{"formula": "GdSn", "sg": "Pm-3m, #221", "xc": "HSE06", "volume [Å³ per atom]": 27.7}
{"formula": "In₆PtSr₂", "sg": "P-3m1, #164", "xc": "PBEsol", "formation energy [eV per atom]": -0.45}
{"formula": "AtTl", "sg": "Fm-3m, #225", "xc": "r²SCAN", "electron effective mass [electron masses]": 0.26}
{"formula": "Fr3ZnH5", "sg": "I4/mcm", "xc": "r²SCAN", "mean Bader charge (Fr) [e]": 0.79, "mean Bader charge (Zn) [e]": 0.60, "mean Bader charge (H) [e]": -0.59}